Computed values

thallium manganese chloride (TlMnCl$_3$) (Pnma, No. 62)
functional: r2SCAN + SOC
magnetic anisotropy constant: 0.052 MJ/m³
magnetic anisotropy energy: 0.040 meV per magnetic atom

BiRuO4 (C2/c)
functional: r2SCAN + SOC
magnetic anisotropy constant: 0.77 MJ/m³

Sc3ZrCo4 (P4/mmm)
functional: r2SCAN + SOC
magnetic anisotropy constant: 0.074 MJ/m³
spin magnetisation: 0.15 T

CrTiVO6 (P42nm)
functional: r2SCAN + SOC
magnetic anisotropy constant: -0.034 MJ/m³
magnetic anisotropy energy: -0.019 meV per magnetic atom
spin magnetisation: 0.39 T